{"formula": "In₃GaO₆", "sg": "R3̄", "xc": "DFT-r2SCAN", "vibrational free energy at 50 K [meV atom⁻¹]": 63, "vibrational free energy at 100 K [meV atom⁻¹]": 62, "vibrational free energy at 200 K [meV atom⁻¹]": 53, "vibrational free energy at 298 K [meV atom⁻¹]": 36, "vibrational free energy at 600 K [meV atom⁻¹]": -51, "vibrational free energy at 1000 K [meV atom⁻¹]": -222}
{"formula": "Li₂O₂", "sg": "P6̄2m", "xc": "DFT-r2SCAN", "vibrational free energy at 50 K [meV atom⁻¹]": 74, "vibrational free energy at 100 K [meV atom⁻¹]": 74, "vibrational free energy at 200 K [meV atom⁻¹]": 68, "vibrational free energy at 298 K [meV atom⁻¹]": 56, "vibrational free energy at 600 K [meV atom⁻¹]": -15, "vibrational free energy at 1000 K [meV atom⁻¹]": -165}
{"formula": "Ba₂FeSbS₅", "sg": "Pnma", "xc": "r²SCAN+rVV10", "vibrational free energy at 50 K [meV atom⁻¹]": 31, "vibrational free energy at 100 K [meV atom⁻¹]": 27, "vibrational free energy at 200 K [meV atom⁻¹]": 6, "vibrational free energy at 298 K [meV atom⁻¹]": -25, "vibrational free energy at 600 K [meV atom⁻¹]": -164, "vibrational free energy at 1000 K [meV atom⁻¹]": -407}
{"formula": "C3H9AlO9", "sg": "R-3", "xc": "r²SCAN+rVV10", "vibrational free energy at 50 K [meV atom⁻¹]": 190, "vibrational free energy at 100 K [meV atom⁻¹]": 189, "vibrational free energy at 200 K [meV atom⁻¹]": 183, "vibrational free energy at 298 K [meV atom⁻¹]": 172, "vibrational free energy at 600 K [meV atom⁻¹]": 118, "vibrational free energy at 1000 K [meV atom⁻¹]": 6}
{"formula": "Fe₅Ga", "sg": "Cmmm", "xc": "DFT-r2SCAN", "vibrational free energy at 50 K [meV atom⁻¹]": 38, "vibrational free energy at 100 K [meV atom⁻¹]": 36, "vibrational free energy at 200 K [meV atom⁻¹]": 23, "vibrational free energy at 298 K [meV atom⁻¹]": -1, "vibrational free energy at 600 K [meV atom⁻¹]": -115, "vibrational free energy at 1000 K [meV atom⁻¹]": -326}
{"formula": "FeVO₄·H₂O", "sg": "P1̄", "xc": "r²SCAN+U", "vibrational free energy at 50 K [meV atom⁻¹]": 125, "vibrational free energy at 100 K [meV atom⁻¹]": 124, "vibrational free energy at 200 K [meV atom⁻¹]": 117, "vibrational free energy at 298 K [meV atom⁻¹]": 104, "vibrational free energy at 600 K [meV atom⁻¹]": 32, "vibrational free energy at 1000 K [meV atom⁻¹]": -113}
{"formula": "Rb₂NaHoF₆", "sg": "I4/m", "xc": "DFT-r2SCAN", "vibrational free energy at 50 K [meV atom⁻¹]": 34, "vibrational free energy at 100 K [meV atom⁻¹]": 29, "vibrational free energy at 200 K [meV atom⁻¹]": 7, "vibrational free energy at 298 K [meV atom⁻¹]": -25, "vibrational free energy at 600 K [meV atom⁻¹]": -164, "vibrational free energy at 1000 K [meV atom⁻¹]": -407}
{"formula": "BeP₂", "sg": "P2₁/c", "xc": "DFT-r2SCAN", "vibrational free energy at 50 K [meV atom⁻¹]": 74, "vibrational free energy at 100 K [meV atom⁻¹]": 73, "vibrational free energy at 200 K [meV atom⁻¹]": 67, "vibrational free energy at 298 K [meV atom⁻¹]": 54, "vibrational free energy at 600 K [meV atom⁻¹]": -19, "vibrational free energy at 1000 K [meV atom⁻¹]": -171}
{"formula": "Eu(OH)Br", "sg": "C2/m", "xc": "DFT-r2SCAN", "vibrational free energy at 50 K [meV atom⁻¹]": 97, "vibrational free energy at 100 K [meV atom⁻¹]": 92, "vibrational free energy at 200 K [meV atom⁻¹]": 73, "vibrational free energy at 298 K [meV atom⁻¹]": 45, "vibrational free energy at 600 K [meV atom⁻¹]": -76, "vibrational free energy at 1000 K [meV atom⁻¹]": -289}
{"formula": "PbNi(SeO3)2", "sg": "Cmc21", "xc": "r²SCAN+U", "vibrational free energy at 50 K [meV atom⁻¹]": 60, "vibrational free energy at 100 K [meV atom⁻¹]": 58, "vibrational free energy at 200 K [meV atom⁻¹]": 44, "vibrational free energy at 298 K [meV atom⁻¹]": 23, "vibrational free energy at 600 K [meV atom⁻¹]": -80, "vibrational free energy at 1000 K [meV atom⁻¹]": -272}
{"formula": "B33 ZrAl", "xc": "DFT-r2SCAN", "vibrational free energy at 50 K [meV atom⁻¹]": 40, "vibrational free energy at 100 K [meV atom⁻¹]": 37, "vibrational free energy at 200 K [meV atom⁻¹]": 23, "vibrational free energy at 298 K [meV atom⁻¹]": -1, "vibrational free energy at 600 K [meV atom⁻¹]": -117, "vibrational free energy at 1000 K [meV atom⁻¹]": -330}
{"formula": "SrCuSF", "sg": "P4/nmm", "xc": "DFT-r2SCAN", "vibrational free energy at 50 K [meV atom⁻¹]": 33, "vibrational free energy at 100 K [meV atom⁻¹]": 29, "vibrational free energy at 200 K [meV atom⁻¹]": 10, "vibrational free energy at 298 K [meV atom⁻¹]": -20, "vibrational free energy at 600 K [meV atom⁻¹]": -153, "vibrational free energy at 1000 K [meV atom⁻¹]": -388}
{"formula": "Ga₂O₃", "sg": "P6₃/mmc", "xc": "DFT-r2SCAN", "vibrational free energy at 50 K [meV atom⁻¹]": 70, "vibrational free energy at 100 K [meV atom⁻¹]": 69, "vibrational free energy at 200 K [meV atom⁻¹]": 61, "vibrational free energy at 298 K [meV atom⁻¹]": 46, "vibrational free energy at 600 K [meV atom⁻¹]": -35, "vibrational free energy at 1000 K [meV atom⁻¹]": -197}
{"formula": "Bi2Sn3Se6", "sg": "R-3m", "xc": "r²SCAN+rVV10", "vibrational free energy at 50 K [meV atom⁻¹]": 16, "vibrational free energy at 100 K [meV atom⁻¹]": 8, "vibrational free energy at 200 K [meV atom⁻¹]": -23, "vibrational free energy at 298 K [meV atom⁻¹]": -65, "vibrational free energy at 600 K [meV atom⁻¹]": -241, "vibrational free energy at 1000 K [meV atom⁻¹]": -535}
{"formula": "Fe₂MnAl", "sg": "I4mm", "xc": "DFT-r2SCAN", "vibrational free energy at 50 K [meV atom⁻¹]": 40, "vibrational free energy at 100 K [meV atom⁻¹]": 38, "vibrational free energy at 200 K [meV atom⁻¹]": 25, "vibrational free energy at 298 K [meV atom⁻¹]": 1, "vibrational free energy at 600 K [meV atom⁻¹]": -112, "vibrational free energy at 1000 K [meV atom⁻¹]": -320}
{"formula": "Mg₂NiTa₂O₈", "sg": "C2/c", "xc": "r²SCAN+U", "vibrational free energy at 50 K [meV atom⁻¹]": 72, "vibrational free energy at 100 K [meV atom⁻¹]": 70, "vibrational free energy at 200 K [meV atom⁻¹]": 63, "vibrational free energy at 298 K [meV atom⁻¹]": 48, "vibrational free energy at 600 K [meV atom⁻¹]": -31, "vibrational free energy at 1000 K [meV atom⁻¹]": -192}
{"formula": "Sr₃Al₂MoO₉", "sg": "P3̄m1", "xc": "DFT-r2SCAN", "vibrational free energy at 50 K [meV atom⁻¹]": 68, "vibrational free energy at 100 K [meV atom⁻¹]": 66, "vibrational free energy at 200 K [meV atom⁻¹]": 58, "vibrational free energy at 298 K [meV atom⁻¹]": 42, "vibrational free energy at 600 K [meV atom⁻¹]": -42, "vibrational free energy at 1000 K [meV atom⁻¹]": -208}
{"formula": "LiGaAs₂O₇", "sg": "C2", "xc": "DFT-r2SCAN", "vibrational free energy at 50 K [meV atom⁻¹]": 77, "vibrational free energy at 100 K [meV atom⁻¹]": 75, "vibrational free energy at 200 K [meV atom⁻¹]": 67, "vibrational free energy at 298 K [meV atom⁻¹]": 51, "vibrational free energy at 600 K [meV atom⁻¹]": -30, "vibrational free energy at 1000 K [meV atom⁻¹]": -192}